Computed values

Crystal & Space group & Case & Method & Remark & Result \\
\hline
monoclinic NbTiSe$_{4}$ & P2/m & - & r²SCAN & - & density of states within about 0.2 eV of the Fermi level 0.459 states/eV per atom \\
orthorhombic Pd$_{3}$MgO$_{6}$ & Cmmm & - & r²SCAN & - & mean Bader basin volume (Mg) 5.1 Å³; mean Bader basin volume (Pd) 12.7 Å³; mean Bader basin volume (O) 11.1 Å³ \\
CsSm2CuSe4 & Cmcm & - & r2SCAN and r2SCAN+rVV10 & - & static dielectric constant 14.5 \\
Nb4Ni8Zn3Al & Pm-3m & - & r²SCAN & - & formation energy -0.29 eV/atom \\
Tl2PmSmSe4 & P2/m & - & HSE06 & 4f levels left out & calculated band gap 1.64 eV \\
NaLiHgO2 & Cccm & - & r²SCAN & - & shear modulus 11 GPa; Young's modulus 31 GPa \\
monoclinic K$_{2}$Mn$_{2}$C$_{12}$O$_{12}$·2H$_{2}$O & P2$_{1}$/c & - & r2SCAN+rVV10 & - & electron mass (at 2° from the normal to the ab plane) 33 m_e; electron mass (along b) 38 m_e \\
RaLa3Ni2O8 & Amm2 & - & HSE06 & - & sizes of the largest moments within atomic spheres (Ni) 1.59 μB \\
monoclinic Nb$_{5}$Ta$_{6}$ & C2/m & - & r²SCAN & - & density of states within about 0.4 eV of the Fermi level 1.304 states/eV per atom \\
Li3AlMo2O6(AsO4)2 & P-1 & - & r²SCAN & - & calculated least direct gap 3.36 eV \\
orthorhombic Nb$_{5}$Sc & Cmmm & - & r²SCAN & - & states at the Fermi level per eV per atom of its element (Sc 3d) 0.96; states at the Fermi level per eV per atom of its element (Nb 4d) 1.06 \\
monoclinic CaMgTe$_{2}$O$_{6}$ & C2/c & - & r2SCAN shifted to the HSE06 gap & - & refractive index at 589 nm (at 26° from a) 1.84; refractive index at 589 nm (along b) 1.86; refractive index at 589 nm (at 52° from c) 1.95 \\
trigonal Os$_{2}$CaO$_{6}$ & P$\bar{3}$1m & - & HSE06 & - & calculated band gap 2.43 eV \\
tetragonal GaZn$_{2}$Ni$_{9}$ & P4/mmm & - & r²SCAN & - & quadrupole coupling size (Ga) 1.46 MHz; highest NQR line (Ga) 0.731 MHz \\
trigonal Sc$_{4}$CSb$_{2}$N & P$\bar{3}$m1 & - & r²SCAN & - & unscreened plasma energy of free electrons 4.54 eV; least unscreened plasma energy over polarisations 1.85 eV; lowest plasmon 14.69 eV; plasmonic quality −ε1/ε2 at 633 nm 0.17; sunlight absorbed by an opaque piece 42 % \\
monoclinic Cd$_{2}$Si$_{2}$PAs$_{3}$ & Cm & P1 ordering, 50% unlike pairs & PBEsol & - & volume 23.3 Å³/atom \\
SrHgCl6 & P-1 & - & r2SCAN+rVV10 shifted to the HSE06 gap & - & refractive index at 589 nm (at 45° from a) 1.71; refractive index at 589 nm (at 41° from b) 1.85; refractive index at 589 nm (at 24° from c) 2.70 \\
cubic SnV$_{3}$N & Pm$\bar{3}$m & - & PET-MAD-S 1.6 (machine-learned potential) & without LO-TO splitting & highest zone-center phonon frequency 641 cm-1 \\
YAgIn5 & P4/mmm & - & r²SCAN & - & unscreened plasma energy of free electrons 5.83 eV; least unscreened plasma energy over polarisations 4.90 eV; lowest plasmon 11.66 eV; plasmonic quality −ε1/ε2 at 633 nm 0.67; sunlight absorbed by an opaque piece 28 %; daylight through a 10 nm film 19 % \\
hexagonal Bi$_{2}$RhSc$_{6}$ & P$\bar{6}$2m & - & r²SCAN & - & bulk modulus 74 GPa \\
chalcopyrite SnMgAs$_{2}$ & - & Sb on the Sn site & r2SCAN+rVV10 with HSE06 band edges & - & transition level above valence band (+1/0) 1.11 eV; transition level below conduction band (+1/0) 0.18 eV \\
orthorhombic FeLi$_{3}$Na$_{2}$O$_{4}$ & Pnnm & temperature: 300 K & r2SCAN+U & - & median free path (heat carriers) 20 nm; median speed (heat carriers) 3.8 km/s; median lifetime (heat carriers) 5.3 ps \\
tetragonal ordered InAs$_{0.25}$P$_{0.75}$ & I$\bar{4}$2m & - & an optimally tuned hybrid with spin-orbit coupling & - & calculated band gap 1.09 eV \\
orthorhombic PbMoV$_{2}$ & Ama2 & - & HSE06 & doubtful: it includes the strain energy of another functional's geometry & formation energy 0.17 eV/atom \\
K4BiH & Cmcm & - & r2SCAN+rVV10 & - & electrons per atom (filled shells, H 1s) 1.6; band centre from the valence band top (filled shells, H 1s) -2.65 eV \\
triclinic V$_{2}$ZnCaO$_{6}$ & P$\bar{1}$ & - & r2SCAN+U & - & calculated least direct gap 1.00 eV \\
monoclinic Hf$_{3}$Cu$_{2}$Tl$_{2}$Se$_{8}$ & C2/m & neutral Cu vacancy defect, Cu-rich limit & r²SCAN & - & formation energy 0.70 eV \\
rhombohedral In$_{2}$SnSe$_{2}$Te$_{2}$ & R3m & - & LDA & - & calculated band gap 0.00 eV \\
HgTlAt & P4/nmm & - & r2SCAN+rVV10 shifted to the HSE06 gap & - & calculated onset above band gap 1.18 eV; onset of direct absorption at 10 per μm 2.15 eV; direct absorption at 589 nm 7.9 per μm; efficiency of an ideal solar cell 0.5 μm thick by direct absorption 6.1 % \\
orthorhombic Sb$_{2}$SiS$_{6}$ & Fdd2 & - & r2SCAN+rVV10 & - & volume 26.6 Å³/atom \\
AlB3N4 & Cm & +1.6% uniaxial strain along [100] & HSE06 & - & calculated band gap 3.91 eV \\
bismuthinite (Bi$_{2}$S$_{3}$) & - & carriers: holes & HSE06 & - & hole mass in HSE06, in the lightest direction 1.15 mₑ; hole mass in HSE06, in the heaviest direction 1.93 mₑ; density-of-states mass of the holes in HSE06 3.02 mₑ; assured density-of-states mass of the holes in HSE06 3.01 mₑ; complexity factor of the holes in HSE06 3.1; assured complexity factor of the holes in HSE06 3.1 \\